Simulation summary

Compound; Symmetry; Case; Theory; Remark; Result
CdHgSe₂; P4/mmm; 3/3 SL; DFT-PBEsol; -; average volume per atom 23 Å3/atom
TiTaW₄; Cmmm; -; PBEsol+DMFT; -; "largest long-lived d-shell local moment in the paramagnetic state 0.082 Bohr magnetons; largest instantaneous d-electron local moment 1.584 Bohr magnetons; mass enhancement factor 1.027"
K6Si2O7; P21/c; -; DFT (r2SCAN); -; "Froehlich coupling parameter of the electron polaron 3.43; conduction-band polaron binding energy 158 meV; effective mass of the electron polaron 1.0 m_0; Frohlich coupling strength for holes 15.3; averaged LO-phonon energy E_LO 44 meV"
ScCrTeO₆; P-31c; -; r2SCAN+U; -; "hull distance 21 meV per atom; calculated density 5.28 g cm⁻³; ΔE_f with SOC -2.321 eV per atom"
HgSnAs₂(211) surface; I-42d; -; r2SCAN+rVV10; -; surface energy σ 0.6 J/m^2
LaRh₂(100)/Sr₂ZnN₂(001) junction; -; -; r2SCAN+rVV10; this method failed a lab check: work of separation; work of separation 2.00 J/m^2
Y2Ag3Zn; Pmm2; -; DFT (r2SCAN); -; calculated VBM–CBM gap 0.0 eV
TiPdSi; P2₁/m; -; DFT (r2SCAN); -; "imaginary part of the interband dielectric function at 0.5 eV 33; imaginary part of the interband dielectric function at 0.75 eV 29; imaginary part of the interband dielectric function at 1 eV 29; imaginary part of the interband dielectric function at 1.25 eV 33; imaginary part of the interband dielectric function at 1.5 eV 32; imaginary part of the interband dielectric function at 2 eV 26"